{"formula": "epsilon-indium sulfide", "case": "temperature: 300", "xc": "HSE06", "BTE-calculated κ_latt in the direction of easiest heat flow at 300 K (DFT-HSE06) [W m⁻¹ K⁻¹]": 3.98, "mean lattice contribution to the thermal conductivity at 300 K with all elements monoisotopic (Boltzmann equation, HSE06) [W m⁻¹ K⁻¹]": 3.42, "HSE06-BTE ratio of four-phonon to total scattering for heat-conducting modes at T = 300 K [%]": 8.1, "phonon MFP at 50% of cumulative κ_L at 300 K from the HSE06 Boltzmann transport equation [nm]": 50.2, "lattice thermal conductivity along the a axis at 300 K from the Boltzmann transport equation with HSE06 [W m⁻¹ K⁻¹]": 3.14, "κ_lat along the b axis at 300 K from the phonon Boltzmann equation in HSE06 [W m⁻¹ K⁻¹]": 3.14}
{"formula": "orthorhombic Cd5Se4S", "sg": "Imm2", "case": "temperature: 300", "xc": "HSE06", "BTE-calculated κ_latt in the direction of easiest heat flow at 300 K (DFT-HSE06) [W m⁻¹ K⁻¹]": 8.98, "mean lattice contribution to the thermal conductivity at 300 K with all elements monoisotopic (Boltzmann equation, HSE06) [W m⁻¹ K⁻¹]": 8.29, "HSE06-BTE ratio of four-phonon to total scattering for heat-conducting modes at T = 300 K [%]": 33.5, "phonon MFP at 50% of cumulative κ_L at 300 K from the HSE06 Boltzmann transport equation [nm]": 271.4, "lattice thermal conductivity along the a axis at 300 K from the Boltzmann transport equation with HSE06 [W m⁻¹ K⁻¹]": 8.38, "κ_lat along the b axis at 300 K from the phonon Boltzmann equation in HSE06 [W m⁻¹ K⁻¹]": 7.09}